{"compound": "MgNbGa2", "space_group": "P4/mmm", "method": "PBEsol+DMFT", "Sommerfeld parameter γ [mJ/(mol K²)]": 4.948}